DFT results

DFT-PBEsol run on HfGeW₂O₁₀ [Pmm2], -1% biaxial strain in the (001) plane finished: average in-plane normal stress (+ tensile, − compressive) = -4.668 GPa
DFT-PBE run on RbHgF3 [Pm-3m], +3% biaxial strain in the (001) plane finished: average in-plane normal stress (+ tensile, − compressive) = 2.360 GPa
DFT-PBEsol run on CoCu3Al3 [Imm2], +1.5% biaxial strain in the (100) plane (remark: doubtful) finished: average in-plane normal stress (+ tensile, − compressive) = 3.356 GPa
DFT-PBEsol run on tetragonal BaCu₂S₂, -1.5% biaxial strain in the (001) plane (remark: doubtful) finished: average in-plane normal stress (+ tensile, − compressive) = -2.475 GPa